Simulation summary

crystal, space group, system, method, bulk modulus B0 [GPa]
ZnMnO₃, "R3c, rhombohedral", -, DFT (r2SCAN), 221
CuAg₃Zn₄, "P4/mmm, tetragonal", -, DFT (r2SCAN), 113
Ti4Zn3Al, Pmmm, -, DFT (PBEsol), 121
In₂CrTeO₈, "Cmmm, orthorhombic", -, DFT (r2SCAN), 190
IrInS₄, "P2/m, monoclinic", cell parameters taken from IrAuS₄, DFT (PBEsol), 50
La₃NiZn, "C2/m, monoclinic", -, DFT (r2SCAN), 45
Ca2Zn2GeSi, P-6m2, -, DFT (r2SCAN), 58
RbYO₂, "P6₃/mmc, hexagonal", at a pressure of 10 GPa, DFT (PBEsol), 131
Mg₂Rh₃Ga, "P4/mmm, tetragonal", -, DFT (r2SCAN), 150
AuBiSb, "P2₁3, cubic", -, r2SCAN+rVV10, 81
Ra2Sc2O5, Pbam, -, DFT (r2SCAN), 105
MnRh₂Ga₃, "P4/mmm, tetragonal", -, DFT (r2SCAN), 151
ZrNiSi, "P4/nmm, tetragonal", -, DFT (PBEsol), 169
Cu₈Si, "I4/mmm, tetragonal", -, DFT (r2SCAN), 166
ErAu₂In, "Fm3̄m, cubic", -, DFT (PBEsol), 112
MgSc₂HfN₄, "P2/m, monoclinic", -, DFT (r2SCAN), 213